- GaCdON (Pca21), carbon replacing oxygen, assuming phase equilibrium with the bulk decomposition products: r²SCAN with HSE06 band edges (remark: further charges may be stable) formation energy with Fermi level at valence band top (charge +2) 1.58 eV, formation energy with Fermi level at valence band top (charge 0) 4.71 eV, formation energy with Fermi level at valence band top (charge -1) 6.19 eV, formation energy with Fermi level at valence band top (charge -2) 8.30 eV